DFT results

Compound; Symmetry; System; Functional; Remark; Result
Mg6Si2Sr; P4/mmm; -; r²SCAN; -; "ε_2 at 0.5 eV excluding the intraband (Drude) term 45; ε_2 at 0.75 eV excluding the intraband (Drude) term 28; ε_2 at 1 eV excluding the intraband (Drude) term 29; ε_2 at 1.25 eV excluding the intraband (Drude) term 26; ε_2 at 1.5 eV excluding the intraband (Drude) term 26; ε_2 at 2 eV excluding the intraband (Drude) term 32"
BrHoMoO4; P-1; -; r²SCAN; 4f levels left out; "E above hull 0.0 meV per atom; density 5.48 g/cc"
As4Ga4SZn; R3m; neutral S vacancy, S-rich growth conditions; r²SCAN; -; formation enthalpy 3.46 eV
CuS7SiY3 (11-20) surface; P63; outermost layer Y, subsurface YS, from the bulk band edges; r²SCAN; -; valence band maximum below the vacuum level 4.53 eV
Cl6SrTc; R-3; -; HSE06; -; calculated E_g 3.08 eV
C5H3Br2N; Pnma; -; r²SCAN+rVV10; -; "Bader volume averaged over C sites 9.8 Å³; Bader volume averaged over H sites 5.8 Å³; Bader volume averaged over N sites 14.6 Å³; Bader volume averaged over Br sites 35.9 Å³"
MnSc6Sn2; P-62m; -; r²SCAN; -; "ε_2 at 3 eV excluding the intraband (Drude) term 9.4; ε_2 at 5 eV excluding the intraband (Drude) term 7.0"
Au6CrIn; P4/mmm; -; r²SCAN; -; "elastic shear modulus 22.4 GPa; modulus of elasticity in tension 63.7 GPa; Poisson's ratio 0.42; density 15.8 g/cc; bulk modulus 131 GPa; universal elastic anisotropy index 0.47"
In2MoO8U; Cmmm; -; r²SCAN+U; -; site-averaged Mo spin moment (incl. induced contributions) 2 Bohr magnetons
body-centered tetragonal indium (101)/hexagonal chromium aluminum carbide (0001) junction; -; -; r²SCAN+rVV10; -; "ideal work of separation (W_sep) 3.06 J/m2; minimum interfacial distance 2.58 Å; contact potential difference (CPD) -0.741 eV"
Ba4O15PtSm4Zn3; P63mc; -; r²SCAN shifted to the HSE06 gap; -; "RI at 589 nm (polarization ⊥ c) 2.08; refractive index along the c axis at 589 nm 2.10"
Al2ScSi; I4/mmm; -; r²SCAN; -; "ε_2 at 3 eV excluding the intraband (Drude) term 23; ε_2 at 5 eV excluding the intraband (Drude) term 9.3"
Sn3Ge; P-4m2; -; r²SCAN; -; "solar absorptivity of the opaque material 55 %; daylight transmittance of a 10 nm film 29 %; bandwidth of hyperbolic dispersion 0.00 eV; average interband ε₂ between 800 and 2500 nm 12"
Ge2La3Nb2; Pmmm; -; r²SCAN; -; "density 5.92 g/cc; energy relative to competing phases 327 meV per atom; atomisation energy per atom 4.96 eV atom⁻¹; N(E_F) 0.73 per eV per atom"
Ag2BaS3SiTe; Cm; -; r²SCAN+rVV10; -; "calculated smallest direct gap 1.54 eV; calculated band gap in the presence of spin-orbit coupling 1.23 eV"
β-N4Si3; -; complex of an O interstitial and an O interstitial; r²SCAN; "O_i–O_i(-4) may not be converged; O_i–O_i can rearrange into a lower defect"; (−4/−2) CTL above the VBM 3.23 eV
AlGaO3; R32; -; r²SCAN; -; formation energy per atom -2.68 eV atom⁻¹
melt-quenched amorphous AlSiYOx (Al:Si:Y = 71:24:5); -; -; r²SCAN; a learned potential made the glass; calculated band gap including tail states 4.341 eV
BiCaLa; I4/mmm; -; r²SCAN+rVV10; -; "number of 5d electrons per lanthanum atom in filled states 2.4; E_F-referenced center of mass of the occupied La 5d partial DOS -1.48 eV; number of 4f electrons per lanthanum atom in filled states 0.2; E_F-referenced center of mass of the occupied La 4f partial DOS -1.10 eV; number of 6s electrons per bismuth atom in filled states 1.7; E_F-referenced center of mass of the occupied Bi 6s partial DOS -10.87 eV"
Ag6MgSc5; Immm; -; r²SCAN; metallic, and in good metals electrons carry most of the heat; "Pugh's ratio B/G 2.59; longitudinal speed of sound 4.48 km s⁻¹; shear-wave speed c_s 2.26 km s⁻¹; Debye velocity 2.54 km s⁻¹; Debye temperature 280 K; theoretical minimum κ_L 0.69 W/m·K"
MoNiCu; P-6m2; -; r²SCAN; -; calculated E_g 0.00 eV
Cu14AlSi; Amm2; -; r²SCAN; -; "mean Bader charge on copper atoms -0.10 e; mean Bader charge on aluminum atoms 1.79 e; mean Bader charge on silicon atoms -0.40 e"
NiSi2; Fm-3m; +0.75% biaxial strain in the (110) plane; PBEsol+DMFT; -; calculated E_g 0.00 eV
cubic gallium arsenide (110)/cubic silicon (100) junction, fit 4; -; -; r²SCAN+rVV10; -; "ideal work of separation (W_sep) 1.63 J/m2; minimum interfacial distance 2.38 Å; interface dipole -0.264 eV"